First-principles data

1T-PdTe2 (0001)/orthorhombic MoO3 (100) was studied in r2SCAN+rVV10 (remark: this method failed a lab check: work of separation), where its work of separation equals 0.37 J/m². Within r2SCAN+rVV10, monoclinic CaGa4O7 (100)/tetragonal AlInAs2 (001) [zincblende (100)] is found to have a work of separation of 0.953 J/m², a shortest distance across of 2.07 Å and an interface dipole of 1.12 eV. AlB2-type YSi2 (10-10)/tetragonal Fe2B (101) was studied in r2SCAN+rVV10, where its work of separation equals 3.68 J/m², its shortest distance across equals 2.10 Å and its contact potential equals 0.415 eV. Fm-3m ThSe(100) on Pm-3m Na3OCl(100) was studied in r2SCAN+rVV10 (remark: this method failed a lab check: work of separation), where its work of separation equals 1.40 J/m².